Simulation summary

compound & space group & theory & remark & net moment per formula unit [μB] \\
\hline
GeHfV & P4/nmm & r²SCAN+rVV10 & the magnetic order is undecided & 0.00 \\
NaLu2HF6 & C2 & DFT-HSE06 & - & 0.00 \\
BiF₄Tl & Pmc2₁ & optB86b-vdW & - & 0.00 \\
AgBr₄CoCu & I4̄ & PBE0 & another spin order may be lower & 3.00 \\
orthorhombic perovskite BaO₃Ti & - & DFT-r2SCAN & - & 0.00 \\
Cr₂F₁₂Mn & I4̄2d & PBE+U & another spin order may be lower & 7.01 \\
FeNi₂ & Cmcm & r²SCAN+rVV10 & - & 4.41 \\
CoFe & R3̄m & DFT-PBEsol & - & 4.03 \\
MoO₃ & C2 & r²SCAN+rVV10 & - & 0.00 \\
AgAuTe₂ & P3̄m1 & r²SCAN+rVV10 & - & 0.00 \\
KO₆SnTiY & P2₁/c & r²SCAN+rVV10 & - & 0.00 \\
AlFe₅Mn₂ & P4/mmm & DFT-r2SCAN & - & 10.9 \\
Al₃GdIn & I4mm & DFT-PBEsol & not the ground state & 6.97 \\
Mg₃OSc₆ & R3̄m & DFT-r2SCAN & the magnetic order is undecided & 4.44 \\
KMnPO4 & R-3 & r²SCAN+U & - & 0.00 \\
NbW2Co4 & I4mm & WC & another spin order may be lower & 4.91 \\
Co₃Fe & Pm3̄m & DFT-PBE & - & 7.46 \\
NpCo2 & R-3m & DFT-r2SCAN & doubtful: the cells may be in different spin or electronic states, so their differences needn't come from the stated change; another spin order may be lower & 1.72 \\
F₆MgSi & I4/m & DFT-HSE06 & - & 0.00 \\
Ca3Ag2Sn & P-3m1 & DFT-r2SCAN & - & 0.00 \\
Fe₃Mn₃Si₂ & R3m & DFT-r2SCAN & the magnetic order is undecided & 0.00 \\
chalcopyrite AgInSe₂ & - & HSEsol & - & 0.00 \\
SrCu2O4 & Pbcm & DFT-HSE06 & - & 0.00 \\
CaH₂ & Fm3̄m & DFT-r2SCAN & - & 0.00 \\
GeP₃Pt₄Sr₄ & P6̄m2 & DFT-r2SCAN & - & 0.00 \\
MnN₄NiTi₂ & P3m1 & DFT-r2SCAN & - & 2.0 \\
Hg2NpO4 & P-1 & r²SCAN+rVV10 & - & 0.00 \\
CaSc2O4 & Fd-3m & DFT-HSE06 & - & 0.00 \\
AgNiSn₂U₂ & P6̄m2 & DFT-PBEsol & another spin order may be lower & 5.13 \\
Ca2NiIrO6 & P21/c & DFT-r2SCAN & - & 0.00 \\
MnS₂ & Fd3̄m & DFT-HSE06 & - & 3.0 \\
Fe₂P₂V & Pbcm & DFT-PBE & another spin order may be lower & 1.43 \\